Calculated properties

- CaAgVO$_{4}$ (Pnma), valence-band holes: r2SCAN + SOC thermopower at 900 K for a doping level of 1e+18 cm⁻³ 815 uV/K, thermopower at 900 K for a doping level of 1e+19 cm⁻³ 616 uV/K, thermopower at 900 K for a doping level of 1e+20 cm⁻³ 418 uV/K, thermopower at 900 K for a doping level of 1e+21 cm⁻³ 220 uV/K
- Mg$_{2}$Al$_{2}$Te$_{2}$S$_{3}$ (P$\bar{3}$m1), valence-band holes: HSE06 + SOC thermopower at 900 K for a doping level of 1e+18 cm⁻³ 552 uV/K, thermopower at 900 K for a doping level of 1e+19 cm⁻³ 356 uV/K, thermopower at 900 K for a doping level of 1e+20 cm⁻³ 171 uV/K, thermopower at 900 K for a doping level of 1e+21 cm⁻³ 56 uV/K
- AgBS$_{2}$ (I$\bar{4}$2d), valence-band holes: HSE06 + SOC thermopower at 900 K for a doping level of 1e+18 cm⁻³ 817 uV/K, thermopower at 900 K for a doping level of 1e+19 cm⁻³ 619 uV/K, thermopower at 900 K for a doping level of 1e+20 cm⁻³ 421 uV/K, thermopower at 900 K for a doping level of 1e+21 cm⁻³ 229 uV/K
- columbite-type magnesium metaniobate, n-type carriers: HSE06 + SOC (remark: The electrons are so heavy that they may hop rather than move in bands, which the calculation assumes) thermopower at 900 K for a doping level of 1e+18 cm⁻³ -854 uV/K, thermopower at 900 K for a doping level of 1e+19 cm⁻³ -656 uV/K, thermopower at 900 K for a doping level of 1e+20 cm⁻³ -457 uV/K, thermopower at 900 K for a doping level of 1e+21 cm⁻³ -260 uV/K
- RbTbS$_{2}$ (R$\bar{3}$m), n-type carriers: r2SCAN + SOC thermopower at 900 K for a doping level of 1e+18 cm⁻³ -677 uV/K, thermopower at 900 K for a doping level of 1e+19 cm⁻³ -479 uV/K, thermopower at 900 K for a doping level of 1e+20 cm⁻³ -284 uV/K, thermopower at 900 K for a doping level of 1e+21 cm⁻³ -115 uV/K
- Tl4GeS4 (Cc), holes: r2SCAN + SOC thermopower at 900 K for a doping level of 1e+18 cm⁻³ 741 uV/K, thermopower at 900 K for a doping level of 1e+19 cm⁻³ 543 uV/K, thermopower at 900 K for a doping level of 1e+20 cm⁻³ 344 uV/K, thermopower at 900 K for a doping level of 1e+21 cm⁻³ 143 uV/K
- CaAgP$_{3}$O$_{9}$ (P$\bar{1}$), n-type carriers: r2SCAN + SOC thermopower at 900 K for a doping level of 1e+18 cm⁻³ -575 uV/K, thermopower at 900 K for a doping level of 1e+19 cm⁻³ -378 uV/K, thermopower at 900 K for a doping level of 1e+20 cm⁻³ -190 uV/K, thermopower at 900 K for a doping level of 1e+21 cm⁻³ -48 uV/K
- NaMgBO$_{3}$ (C2/c), valence-band holes: r2SCAN + SOC thermopower at 900 K for a doping level of 1e+18 cm⁻³ 778 uV/K, thermopower at 900 K for a doping level of 1e+19 cm⁻³ 580 uV/K, thermopower at 900 K for a doping level of 1e+20 cm⁻³ 382 uV/K, thermopower at 900 K for a doping level of 1e+21 cm⁻³ 192 uV/K
- LaAgSnTe$_{3}$ (P2$_{1}$/m), n-type carriers: r2SCAN + SOC (remark: The undoped crystal's own electrons and holes change the coefficient by 10 μV/K or more up to 10¹⁸ per cm³ at 900 K, and the second set's often at heavier doping and lower temperature too. Those values hang on the gap, and on giving electrons and holes the same relaxation time. r2SCAN usually makes a gap too narrow. HSE06 gives these bands a gap of 1.11 eV) thermopower at 900 K for a doping level of 1e+18 cm⁻³ -453 uV/K, thermopower at 900 K for a doping level of 1e+19 cm⁻³ -482 uV/K, thermopower at 900 K for a doping level of 1e+20 cm⁻³ -290 uV/K, thermopower at 900 K for a doping level of 1e+21 cm⁻³ -113 uV/K
- P$_{2}$S$_{7}$ (P2$_{1}$/c), n-type carriers: r2SCAN + SOC thermopower at 900 K for a doping level of 1e+18 cm⁻³ -716 uV/K, thermopower at 900 K for a doping level of 1e+19 cm⁻³ -517 uV/K, thermopower at 900 K for a doping level of 1e+20 cm⁻³ -319 uV/K, thermopower at 900 K for a doping level of 1e+21 cm⁻³ -124 uV/K
- AuSn2As3 (Cc), electrons: r2SCAN + SOC (remark: The undoped crystal's own electrons and holes change the coefficient by 10 μV/K or more up to 10²⁰ per cm³ at 300 K, up to 10²⁰ at 600 K and up to 10²⁰ at 900 K, and the second set's often at heavier doping and lower temperature too. Those values hang on the overlap, and on giving electrons and holes the same relaxation time. r2SCAN can close a real gap. HSE06 gives these bands no gap) thermopower at 900 K for a doping level of 1e+18 cm⁻³ -36 uV/K, thermopower at 900 K for a doping level of 1e+19 cm⁻³ -38 uV/K, thermopower at 900 K for a doping level of 1e+20 cm⁻³ -51 uV/K, thermopower at 900 K for a doping level of 1e+21 cm⁻³ -68 uV/K
- CsYZnSe3 (Cmcm), holes: r2SCAN + SOC thermopower at 900 K for a doping level of 1e+18 cm⁻³ 667 uV/K, thermopower at 900 K for a doping level of 1e+19 cm⁻³ 469 uV/K, thermopower at 900 K for a doping level of 1e+20 cm⁻³ 276 uV/K, thermopower at 900 K for a doping level of 1e+21 cm⁻³ 116 uV/K
- Tl$_{2}$CdSnTe$_{4}$ (I$\bar{4}$2m), n-type carriers: r2SCAN + SOC (remark: The undoped crystal's own electrons and holes change the coefficient by 10 μV/K or more up to 10¹⁸ per cm³ at 600 K and up to 10¹⁹ at 900 K, and the second set's often at heavier doping and lower temperature too. Those values hang on the gap, and on giving electrons and holes the same relaxation time. r2SCAN usually makes a gap too narrow. HSE06 gives these bands a gap of 0.68 eV) thermopower at 900 K for a doping level of 1e+18 cm⁻³ -187 uV/K, thermopower at 900 K for a doping level of 1e+19 cm⁻³ -358 uV/K, thermopower at 900 K for a doping level of 1e+20 cm⁻³ -239 uV/K, thermopower at 900 K for a doping level of 1e+21 cm⁻³ -89 uV/K
- rubidium strontium orthophosphate (Pnma), n-type carriers: HSE06 + SOC thermopower at 900 K for a doping level of 1e+18 cm⁻³ -531 uV/K, thermopower at 900 K for a doping level of 1e+19 cm⁻³ -334 uV/K, thermopower at 900 K for a doping level of 1e+20 cm⁻³ -153 uV/K
- PbTe$_{2}$ (Pa$\bar{3}$), valence-band holes: HSE06 + SOC thermopower at 900 K for a doping level of 1e+18 cm⁻³ 82 uV/K, thermopower at 900 K for a doping level of 1e+19 cm⁻³ 110 uV/K, thermopower at 900 K for a doping level of 1e+20 cm⁻³ 114 uV/K
- Ba$_{3}$YB$_{9}$O$_{18}$ (P6$_{3}$/m), valence-band holes: r2SCAN + SOC (remark: The holes are so heavy that they may hop rather than move in bands, which the calculation assumes) thermopower at 900 K for a doping level of 1e+18 cm⁻³ 782 uV/K, thermopower at 900 K for a doping level of 1e+19 cm⁻³ 584 uV/K, thermopower at 900 K for a doping level of 1e+20 cm⁻³ 385 uV/K, thermopower at 900 K for a doping level of 1e+21 cm⁻³ 184 uV/K